| Compound | Space group | Functional | Remark | Result |
|---|---|---|---|---|
| TaCuGe | P63/mmc | LAK | doubtful: it includes the strain energy of another functional's geometry | formation energy 0.07 eV/atom |
| Rb2MnPbS4 | I-42m | SevenNet-l3i5 (machine-learned potential) | not the ground state; doubtful: this method may have relaxed the cell to another structure than the given one | Γ-point frequency of the computational cell's topmost phonon branch 325.1 1/cm |
| AuSr3LiO6 | R-3c, #167 | r2SCAN meta-GGA | - | per-atom electron population of the occupied Au(5d) states 8.1; DOS-weighted average of E − E_VBM over occupied Au 5d states -5.40 eV; per-atom electron population of the occupied O(2p) states 5.1; DOS-weighted average of E − E_VBM over occupied O 2p states -1.55 eV |
| BiTeBr (bismuth tellurobromide) | P21/m, #11 | DFT-LDA | - | lowest ω_opt(Γ) (< 0 if imaginary) 29.04 1/cm |
| C12H4Cl3O5S5 | P-1, #2 | r2SCAN+rVV10 | - | energy above hull (E_hull) 331 meV/atom; crystal binding energy relative to isolated atoms 4.85 eV/atom; crystal density 2.07 g/cm3 |
| CaFeIr | Imma | r2SCAN meta-GGA | - | elastic constant C44 51.9 GPa; elastic constant C55 67.1 GPa; elastic constant C66 38.7 GPa |
| InAuYLi | F-43m, #216 | PET-OMat-S (machine-learned potential) | - | longitudinal sound speed in the polycrystalline material 3.862 km s⁻¹; shear sound speed (polycrystalline) 2.164 km s⁻¹; Debye characteristic temperature from elastic data 263.2 K |
| Pt2ZrS5Se | P3m1, #156 | r2SCAN+D3(BJ) | without LO-TO splitting | highest Γ-point phonon frequency 346 1/cm |